formula  space group  functional  volume of the conventional unit cell [Å³]  number of atoms in the cell
cubic Cr3SnC  Pm-3m, cubic  r2SCAN meta-GGA  67.95  5